Calculated properties

Formula	Symmetry	Theory	Current weighted mean free path at 300 K [nm]	Currents spin polarisation towards the majority [%]
CrMnIr$_2$	P4/mmm	DFT (PBEsol)	7.5	13